DFT results

According to PBEsol+DMFT, Hf substituting for Ti in Ti2IrRhCo2Al2 (P-4m2) (1 in 8) has a largest long-lived d-shell local moment in the paramagnetic state of 0.666 Bohr magnetons and a maximum short-time (τ = 0) d-shell moment of 1.550 Bohr magnetons. At the BEEF-vdW level, a neutral missing Al atom (v_{Al}) (next to 6 Al, 4 Cu and 4 Ir) in Al6Cu2IrRu3 (P4/mmm, #123) (48-atom host supercell) shows a density of states within about 0.4 eV of the Fermi energy of 0.480 states/eV per atom. According to PBEsol, ilmenite-type ZnSiO3 (R-3) (at 2.5 GPa) has a lowest q = 0 optical phonon frequency ν_opt (minus sign if imaginary) of 146.4 cm^-1, a mean electronic dielectric constant ε∞ of 3.832, a n∞ (orientational average) of 1.958 and a Δn (ne − no) of 0.026. Experimentally, ZnSiO3 (amorphous) at ambient pressure has a refractive index of 1.65 (at 589 nm). At the r2SCAN+rVV10 shifted to the HSE06 gap level, C9H18Cu2N7 (P-1, #2) shows a static refractive index n(0) of 1.65, an ε∞ of 2.73, a refractive index at 589 nm of 1.68, a static electronic birefringence of 0.086, a birefringence at 589 nm of 0.090 and a reciprocal dispersive power of 38. At the HSE06 + spin-orbit coupling level, hole carriers in K2CdCr2O8·2H2O (P-1, #2) shows an absolute Seebeck coefficient S(T = 300 K) at doping level N = 1e+18 cm⁻³ of 630 uV/K, an absolute Seebeck coefficient S(T = 300 K) at doping level N = 1e+19 cm⁻³ of 432 uV/K, an absolute Seebeck coefficient S(T = 300 K) at doping level N = 1e+20 cm⁻³ of 240 uV/K and an absolute Seebeck coefficient S(T = 300 K) at doping level N = 1e+21 cm⁻³ of 82 uV/K. According to r2SCAN+rVV10, Cs2BrF (P4/nmm, #129) has a bromine electric field gradient (Vzz) of -1.43 ×10²¹ V/m², an EFG asymmetry parameter η at the Br site of 0.00, a Br NQCC (absolute value) of 10.7 MHz, a highest-frequency Br NQR line of 5.33 MHz, a fluorine electric field gradient (Vzz) of -0.22 ×10²¹ V/m² and an EFG asymmetry parameter η at the F site of 0.00. At the r2SCAN level, Pt2Pd6Zr (P42/mnm, #136) shows an average interband contribution to Im(ε) in the 800–2500 nm range of 45. At the PET-OMAD-S (machine-learned potential) level, Mg2Cd5STe6 (Cm) (-2% uniaxial strain along [010]) shows a mean atomic volume of 32.1 Å^3/atom. According to r2SCAN, PaPt3 (P63/mmc) has a bulk modulus of 219 GPa. According to r2SCAN, Ba3Si6O12N2 (P-3, #147) (absolute temperature 300 K) has a frequency ω at which the normalized cumulative κL reaches 50% of 57 cm^-1 and a frequency ω at which the normalized cumulative κL reaches 90% of 458 cm^-1. At the r2SCAN level, ZnIrRuHf (Pmmm, #47) shows an elastic stiffness C44 of 102 GPa, an elastic stiffness C55 of 124 GPa and an elastic stiffness C66 of 102 GPa. At the HSE06 level, Ag at an interstitial site (Ag_{i}) in glassy ZrSiO4 (remark: this method missed its lab check; a learned potential made the glass) shows a standard deviation of the vertical +2 → +1 trap level above the valence band edge, taken over sites of 0.21 eV, a standard deviation of the vertical 0 → +1 trap level above the valence band edge, taken over sites of 0.54 eV, a standard deviation of the vertical 0 → -1 trap level above the valence band edge, taken over sites of 0.31 eV and a standard deviation of the vertical -1 → 0 trap level above the valence band edge, taken over sites of 1.09 eV.